In4GaN4As (I-4m2)
functional: SCAN
unit-cell volume (Z = 2): 333.2 Å³

BAl3P2As2 (Pmm2)
functional: DFT (r2SCAN)
cell volume V: 154.6 Å³
number of formula units Z: 1

ScHfFeCoSi<sub>2</sub> (Pmn2<sub>1</sub>, orthorhombic)
functional: DFT (r2SCAN)
unit cell volume: 174.5 Å³
number of atoms in the cell: 12
volume per atom: 14.54 Å³

In3BiSSeTe4 (Cm)
functional: rVV10
unit-cell volume (20 atoms): 610.2 Å³
volume per atom: 30.51 Å³

GdPtAl4Ge2 (C2/m)
functional: DFT (r2SCAN)
volume of the conventional unit cell (16 atoms): 313.6 Å³

LaYAl<sub>2</sub>O<sub>6</sub> (R32, rhombohedral)
functional: DFT-LDA
cell volume V (hexagonal axes): 306.8 Å³
number of atoms in the cell: 30
volume per atom: 10.23 Å³

TiNbC (P3m1, trigonal)
functional: SevenNet-0 (machine-learned potential)
cell volume (Z = 1): 41.10 Å³

ZnSiO<sub>2</sub> (R-3m, rhombohedral)
functional: DFT (r2SCAN)
unit cell volume (hexagonal axes): 299.8 Å³
number of formula units Z: 6

Ba2Bi2O5 (Pbam)
functional: DFT (r2SCAN)
cell volume V: 326.3 Å³
number of atoms in the cell: 18
volume per atom: 18.13 Å³

RbLaCd<sub>3</sub>Se<sub>5</sub> (P3m1, trigonal)
functional: r²SCAN+rVV10
cell volume: 304.7 Å³
number of formula units Z: 1
volume per atom: 30.47 Å³

alpha-molybdenum(IV) telluride
functional: r²SCAN+rVV10
unit cell volume (Z = 2): 154.1 Å³

Ba<sub>2</sub>MgGa<sub>4</sub>Ge<sub>3</sub> (P-4m2, tetragonal)
functional: DFT (r2SCAN)
unit-cell volume (10 atoms): 235.0 Å³
volume per atom: 23.50 Å³